First-principles data

compound & space group & theory & remark & result \\
\hline
H$_{4}$MnO$_{2}$Br$_{2}$ & #12 & DFT-PBE & - & unit cell volume (Z = 2) 291.8 Å³; volume per atom 16.21 Å³ \\
Zn4SSeTe2 & P3m1 & Stillinger-Weber (force field) & - & unit cell volume 199.4 Å³; number of formula units Z 1 \\
Cd$_{2}$ZnF$_{6}$ & #164 & mBEEF & - & unit cell volume (Z = 1) 107.5 Å³ \\
orthorhombic PbCl$_{2}$ & - & AM05 & - & unit cell volume (Z = 4) 317.8 Å³ \\
ReZrSe$_{4}$ & #65 & PET-OMat-S (machine-learned potential) & - & unit cell volume (12 atoms) 292.0 Å³ \\
Rh$_{3}$Zn$_{2}$Bi & #164 & r2SCAN-L & - & unit cell volume (Z = 1) 93.95 Å³; volume per atom 15.66 Å³ \\
Rb2Pd3S4 & Fddd & MACE-MPA-0 (machine-learned potential) & - & unit cell volume (Z = 8) 1885 Å³ \\
GaAl2As2P & P3m1 & DFT (r2SCAN) & - & unit cell volume 132.2 Å³; number of formula units Z 1 \\
wakefieldite (YVO$_{4}$) & - & DFT-PBEsol & - & unit cell volume 315.6 Å³; number of formula units Z 4 \\
TiNb$_{4}$ & #69 & MACE-MPA-0 (machine-learned potential) & - & unit cell volume (Z = 4) 359.6 Å³ \\
Sn$_{4}$As$_{3}$ & #166 & MACE-MPA-0 (machine-learned potential) & - & unit cell volume (hexagonal axes, 21 atoms) 538.3 Å³ \\
ScCu$_{2}$Zn$_{4}$ & #139 & DFT (r2SCAN) & - & unit cell volume (14 atoms) 198.9 Å³; volume per atom 14.21 Å³ \\
LiGaGe & F-43m & OFR2 & - & unit cell volume 206.8 Å³; number of formula units Z 4 \\
BeZnSi$_{2}$As$_{4}$ & #121 & DFT (r2SCAN) & - & unit cell volume (16 atoms) 321.3 Å³ \\
Mn$_{3}$SnN & #221 & DFT-PBEsol & - & unit cell volume (5 atoms) 55.68 Å³; volume per atom 11.14 Å³ \\
HfTiNi2Ge4 & P4mm & MACE-MPA-0 (machine-learned potential) & - & unit cell volume (8 atoms) 124.2 Å³ \\
CVMo & #10 & vdW-DF-cx & - & unit cell volume (Z = 2) 69.32 Å³ \\
Cs$_{2}$RbWO$_{3}$F$_{3}$ & #146 & DFT (r2SCAN) & doubtful: the cells may differ in a second way, such as a distortion that only some of them made, so their differences needn't come from the stated change & unit cell volume (hexagonal axes, 30 atoms) 603.7 Å³; volume per atom 20.12 Å³ \\
HfTi$_{2}$Cu$_{4}$Si$_{4}$ & #44 & DFT-PBEsol & - & unit cell volume 301.3 Å³; number of atoms in the cell 22; volume per atom 13.70 Å³ \\
Cr2Rh3Pt4 & C2/m & DFT-PBEsol & not the ground state & unit cell volume 248.7 Å³; number of atoms in the cell 18; volume per atom 13.82 Å³ \\
Rb$_{3}$Tl$_{2}$O$_{4}$ & #15 & DFT (r2SCAN) & - & unit cell volume 826.6 Å³; number of atoms in the cell 36 \\
Rh$_{3}$Hg$_{2}$P & #213 & DFT-PBEsol & - & unit cell volume (24 atoms) 371.8 Å³ \\
rock-salt SnSe & - & DFT (r2SCAN) & - & unit cell volume 217.4 Å³; number of atoms in the cell 8; volume per atom 27.18 Å³ \\
MgGaAt5 & I-4 & r2SCAN+rVV10 & - & unit cell volume (Z = 8) 2261 Å³; volume per atom 40.38 Å³ \\
Cd$_{3}$ZnS$_{3}$Se & #160 & PET-OMAD-S (machine-learned potential) & - & unit cell volume (hexagonal axes) 576.9 Å³; number of formula units Z 3 \\
AgSc$_{2}$BiSe$_{2}$ & #119 & MS0 & - & unit cell volume 368.2 Å³; number of atoms in the cell 12 \\
Hf$_{4}$C$_{2}$AsS & #187 & MS-PBEl & - & unit cell volume 121.6 Å³; number of atoms in the cell 8; volume per atom 15.20 Å³ \\
Mo$_{2}$CoS$_{4}$ & #12 & DFT-PBEsol & - & unit cell volume (14 atoms) 203.9 Å³ \\
Fr$_{2}$RbBiH$_{5}$F & #107 & PET-MAD-S 1.6 (machine-learned potential) & - & unit cell volume (20 atoms) 483.8 Å³; volume per atom 24.19 Å³ \\
Hg$_{3}$TaOF$_{5}$ & #1 & r2SCAN+rVV10 & - & unit cell volume (Z = 1) 194.4 Å³ \\
RbScZr$_{2}$O$_{2}$N$_{2}$ & #160 & DFT (r2SCAN) & - & unit cell volume (hexagonal axes) 321.4 Å³; number of formula units Z 3 \\
IrAu$_{8}$ & #139 & DFT-PBEsol & - & unit cell volume 299.6 Å³; number of formula units Z 2 \\